DFT results

Cu6ZnFe2Sn3S12 [I-4]; r²SCAN; effective mass of holes in the a–b plane 3.8 m₀; hole effective mass along c 20 m₀
lanthanum fluoride selenide (LaSeF) [Pnma]; r2SCAN+rVV10; 11 component of the elastic stiffness tensor in Voigt notation 93.2 GPa; 12 component of the elastic stiffness tensor in Voigt notation 45.1 GPa; 13 component of the elastic stiffness tensor in Voigt notation 70.3 GPa; 22 component of the elastic stiffness tensor in Voigt notation 114 GPa; 23 component of the elastic stiffness tensor in Voigt notation 34.5 GPa; 33 component of the elastic stiffness tensor in Voigt notation 76.6 GPa
HfSnBr6 [P-31c]; r2SCAN+rVV10 shifted to the HSE06 gap; long-wavelength refractive index 2.15; high-frequency dielectric constant 4.61; refractive index n (λ = 589 nm) 2.28; optical birefringence (λ → ∞) 0.142; optical birefringence at 589 nm 0.206; Abbe number Vd 11
BaSrFe2Rh2P4 [C222]; r²SCAN; N(E) within ~0.4 eV of EF 0.396 states/eV per atom; highest Γ-point phonon frequency of the simulation cell 431.8 1/cm; formation energy referenced to the I-4m2 phases of BaFeRhP2 and SrFeRhP2 7.769 meV/atom
Ba3Mg4Au4 [I-43m]; r²SCAN; heat of formation -0.57 eV/atom
Os4ZnAl6Si [P2]; r²SCAN; calculated density 10.32 g/cc; atomisation energy per atom 5.52 eV/atom
tungsten trioxide (WO3) [Pbcm], electrons in the conduction band; HSE06 + spin-orbit coupling; peak thermoelectric power factor per relaxation time at 300 K 11 ×10¹⁰ W/(m K² s); peak thermoelectric power factor per relaxation time at 600 K 28 ×10¹⁰ W/(m K² s); peak thermoelectric power factor per relaxation time at 900 K 49 ×10¹⁰ W/(m K² s)
SrRu2Ge2 [I4/mmm], one germanium and one ruthenium atom with their lattice sites swapped, charge: 0; r²SCAN; site-exchange energy for two neighboring atoms 3.23 eV
CaHf2O5 [P2_1/c]; HSE; heat of formation -3.46 eV/atom
Ir2SnPb3 [Pn-3m]; r²SCAN; lattice parameter a 6.580 angstrom; calculated density 13.11 g/cc; mean distance to the closest neighbouring atom 2.849 angstrom; shortest Ir–X distance (X in the first shell) 2.849 angstrom; longest Ir–X distance (X = first-shell neighbor) 2.849 angstrom
Ba2CaSe3 [P-3m1]; r2SCAN+rVV10; first-neighbor distance r(Ca–Se) 3.05 angstrom; first-neighbor distance r(Ba–Se) 3.26 angstrom
Sc6GaP2Se3 [C2/m]; r²SCAN; 44 component of the elastic stiffness tensor in Voigt notation 80.1 GPa; 55 component of the elastic stiffness tensor in Voigt notation 51.8 GPa; 66 component of the elastic stiffness tensor in Voigt notation 45.1 GPa; 15 component of the elastic stiffness tensor in Voigt notation 13.9 GPa; 25 component of the elastic stiffness tensor in Voigt notation -8.6 GPa; 35 component of the elastic stiffness tensor in Voigt notation -6.9 GPa
Ba2MgBiSb [Cmc21], Sb on Bi's site, in the growth that favours it most; r2SCAN+rVV10 with HSE06 band edges (remark: Its formation energy is below zero at every Fermi level, so either the crystal takes up this defect in bulk, or a competing phase that would limit it isn't listed); formation energy at the VBM for charge state 0 -0.20 eV
Pb3Zn3Se5Te [P3m1]; r²SCAN; heat of formation -0.57 eV/atom
AgNi2AuO4 [P-6m2]; r2SCAN+U; first-neighbor distance r(Ni–O) 1.98 angstrom; first-neighbor distance r(Au–O) 2.01 angstrom; first-neighbor distance r(Ag–O) 2.05 angstrom
NaTl2AsF6 [Fm-3m]; r2SCAN shifted to the HSE06 gap; long-wavelength refractive index 1.80; high-frequency dielectric constant 3.25; refractive index n (λ = 589 nm) 1.84; Abbe number Vd 31; E_onset (direct absorption, α = 1/μm) 4.92 eV; theoretical energy difference ΔE (absorption onset minus band gap) 0.02 eV